Within r²SCAN, Rb2TiO3 (space group Cmcm) is found to have a cell volume V of 502.8 Å³ and a number of atoms in the cell of 24.